Calculated properties

According to r²SCAN+rVV10, Ta₂VS₆ (tantalum vanadium sulfide) [Cm, No. 8] has a layer electron affinity of 5.84 eV, a layer thickness between outermost nuclei of 3.07 Å, a layer strain when freed of 0.0 %, a layer spacing in the crystal of 6.13 Å and a shortest contact between layers of 3.58 Å.